Computed values

| Compound | Symmetry | Case | Functional | Remark | Result |
|---|---|---|---|---|---|
| Ga2BiSbO8 | Immm | - | r2SCAN | - | aggregate shear-wave velocity V$_S$ 3.608 km/s; Debye temperature from elastic constants 534.5 K |
| In$_{0.3125}$Al$_{0.4375}$Ga$_{0.25}$As$_{0.8125}$Sb$_{0.1875}$/In$_{0.5}$Ga$_{0.5}$As heterojunction on InP(001) | - | - | HSE06 with spin–orbit coupling | - | conduction band offset of the second layer with respect to the first layer -0.529 eV; valence band offset of the first layer with respect to the second layer -0.018 eV; calculated energy gap of the first layer 1.199 eV; calculated energy gap of the second layer 0.652 eV |
| RbK2PuF6 | No. 14 | - | r2SCAN shifted to the HSE06 gap | - | long-wavelength limit of the optical refractive index n$_∞$ 1.43; ion-clamped dielectric constant 2.05; index of refraction n for 589 nm light 1.44; long-wavelength Δn 0.012; Δn at 589 nm 0.013; Abbe value 69 |
| Na$_6$AsPS$_8$ | #6 | - | PET-MAD-S 1.6 (machine-learned potential) | - | volume 26.3 Å³/atom |
| Nb$_2$VWC$_3$ | #160 | neutral niobium-on-tungsten antisite (Nb$_\text{W}$), 28-atom supercell | HSE03 | - | density of states within about 0.4 eV of the Fermi energy 0.284 states/eV per atom |
| MgRh$_3$B | #38 | neutral boron self-interstitial (B$_\text{i}$), vs. pure elements, 30 atoms/cell | optB86b-vdW | doubtful: it includes the strain energy of another functional's geometry | defect formation energy 0.06 eV |
| Hf$_2$N$_2$S | #71 | - | HSE06+D3 | - | calculated bandgap energy 3.15 eV |
| Ti(0001) bonded to Al-terminated Ti$_2$AlC(0001) | - | - | r2SCAN+rVV10 | this method failed its lab check | separation work 3.62 J/m^2; adhesion energy W$_{ad}$ (capped at twice the metal's surface energy) 3.62 J/m^2 |
| LaCdB5O10 | P21/c | - | r2SCAN | - | density ρ 4.62 g/cm^3; energy above the convex hull of competing phases -15 meV per atom; E$_{coh}$ 6.49 eV atom⁻¹ |
| HgBiAs (11$\bar{2}$0) | #156 | 8.2 Å thick | PBEsol | - | surface electron affinity χ 4.04 eV |
| ordered Ta$_5$Ge$_{2.5}$Si$_{0.5}$ | #22 | neutral tantalum-site vacancy (V$_\text{Ta}$) (11-fold site), 32-atom supercell | r2SCAN-L | - | density of states within about 0.4 eV of the Fermi energy 0.351 states/eV per atom |
| TiNb$_3$In | #12 | - | r2SCAN | - | density of electronic states at ε$_F$ 0.81 per eV per atom |
| BaCaMgAs2 | Cmc21 | at 600 K | r2SCAN+rVV10 | - | cubic anharmonicity of the forces at classical thermal amplitudes as a percentage of the harmonic term 25; Γ$_{4ph}$ as a percentage of Γ$_{total}$ for heat-carrying phonons 12; coherence contribution to lattice thermal conductivity in percent 11 |
| CuAg$_7$ | #225 | biaxially strained by +2% in the (100) plane | EAM (force field) | - | volume 16.8 Å³/atom |
| ZrSnTe | #129 | - | r2SCAN | - | root-mean-square displacement of Zr along one axis at 298 K 0.073 Å; root-mean-square displacement of Sn along one axis at 298 K 0.075 Å; root-mean-square displacement of Te along one axis at 298 K 0.076 Å |
| RuRh$_2$IrGa$_4$ | #166 | - | r2SCAN | - | B$_0$ 226 GPa |